Calculated properties

We ran r²SCAN on Ga$_{2}$TaO$_{3}$ (Pm, monoclinic) and found that its volumetric mass density is 6.89 g/cm^3, its decomposition energy ΔE$_{d}$ (compound minus competing phases) is 92 meV per atom, its E$_{coh}$ per atom is 5.70 eV/atom and its density of states at the Fermi level is 0.12 per eV per atom.

When Sn$_{3}$Ge$_{2}$Pb (I$\bar{4}$m2, tetragonal) is calculated with r²SCAN, the volumetric mass density is 6.155 g/cm^3, the mean NN distance is 2.717 Å, the a is 4.467 Å, the cell parameter along the c axis is 19.16 Å and the mean distance d$_{avg}$ of the 4 nearest atoms from the Pb site is 2.867 Å.

We ran r2SCAN+rVV10 on amorphous Ta$_{0.88}$Hf$_{0.12}$O$_{2.44}$ (remark: a learned potential made the glass) and found that its gravimetric density is 7.610 g/cm^3, its elastic modulus is 96.859 GPa, its ⟨CN_cation⟩ is 5.672, its mean bond length is 1.972 Å and its formation energy per atom (E$_{form}$) is -3.093 eV/atom.

We ran r²SCAN on MgZr6Sn (P-6m2) and found that its volumetric mass density is 6.39 g/cm^3, its decomposition energy ΔE$_{d}$ (compound minus competing phases) is 23 meV per atom, its E$_{coh}$ per atom is 5.08 eV/atom and its density of states at the Fermi level is 0.44 per eV per atom.

We ran r2SCAN+rVV10 on amorphous Si$_{0.77}$Zr$_{0.12}$Ba$_{0.11}$O$_{x}$N$_{y}$ (N/(N+O) = 0.47) (remark: a learned potential made the glass) and found that its gravimetric density is 3.489 g/cm^3, its elastic modulus is 117.083 GPa, its ⟨CN_cation⟩ is 4.620, its mean bond length is 1.987 Å and its formation energy per atom (E$_{form}$) is -2.134 eV/atom.

We ran r2SCAN+U on NaAgCu$_{2}$O$_{4}$ (P2/m, monoclinic) and found that its volumetric mass density is 5.92 g/cm^3, its decomposition energy ΔE$_{d}$ (compound minus competing phases) is 51 meV per atom and its density of states at the Fermi level is 0.26 per eV per atom.

We ran r²SCAN on Bi$_{2}$Ru$_{2}$O$_{7}$ (Fd$\bar{3}$m, cubic) and found that its volumetric mass density is 8.82 g/cm^3, its decomposition energy ΔE$_{d}$ (compound minus competing phases) is 8 meV per atom, its E$_{coh}$ per atom is 4.59 eV/atom and its density of states at the Fermi level is 0.24 per eV per atom.

We ran r²SCAN on Ba$_{2}$HfS$_{4}$ (Pbam, orthorhombic) and found that its volumetric mass density is 4.996 g/cm^3, its mean NN distance is 2.701 Å, its a is 7.733 Å, its lattice constant b is 12.28 Å, its cell parameter along the c axis is 4.069 Å and its mean distance d$_{avg}$ of the 7 nearest atoms from the Ba site is 3.179 Å.

We ran r2SCAN+U on CaZnFe$_{2}$Ti$_{4}$O$_{12}$ (Immm, orthorhombic) and found that its volumetric mass density is 4.79 g/cm^3 and its decomposition energy ΔE$_{d}$ (compound minus competing phases) is 34 meV per atom.

When CaCo$_{7}$O$_{12}$ (Im$\bar{3}$, cubic) is calculated with PBEsol (remark: not the ground state), the volumetric mass density is 6.137 g/cm^3, the mean NN distance is 1.870 Å, the a is 7.039 Å and the first-shell ⟨d⟩ at the Co site is 1.863 Å.

We ran r²SCAN on Tc$_{5}$RuSb (P4/mmm, tetragonal) and found that its volumetric mass density is 10.34 g/cm^3, its decomposition energy ΔE$_{d}$ (compound minus competing phases) is 313 meV per atom, its E$_{coh}$ per atom is 5.50 eV/atom and its density of states at the Fermi level is 0.96 per eV per atom.

When LaY$_{2}$Co$_{9}$ (R$\bar{3}$m, rhombohedral) is calculated with r²SCAN (remark: elastically unstable), the volumetric mass density is 7.76 g/cm^3.

When amorphous W$_{0.5}$B$_{0.4}$Ta$_{0.1}$ is calculated with r²SCAN (remark: a learned potential made the glass), the gravimetric density is 15.40 g/cm^3, the average coordination number Z is 11.3, the mean bond length is 2.596 Å and the formation energy per atom (E$_{form}$) is -0.0467 eV/atom.

When Mg3Ru2In5 (Cmcm) is calculated with r²SCAN, the volumetric mass density is 6.45 g/cm^3, the decomposition energy ΔE$_{d}$ (compound minus competing phases) is 1 meV per atom, the E$_{coh}$ per atom is 3.16 eV/atom and the density of states at the Fermi level is 0.33 per eV per atom.

We ran r²SCAN on Ti$_{5}$C$_{4}$H (P3m1, trigonal) and found that its volumetric mass density is 4.69 g/cm^3, its decomposition energy ΔE$_{d}$ (compound minus competing phases) is 38 meV per atom, its E$_{coh}$ per atom is 6.55 eV/atom and its density of states at the Fermi level is 0.28 per eV per atom.

When BaSiSb2 (I-42d) is calculated with HSE06+D3, the volumetric mass density is 5.46 g/cm^3 and the decomposition energy ΔE$_{d}$ (compound minus competing phases) is 164 meV per atom.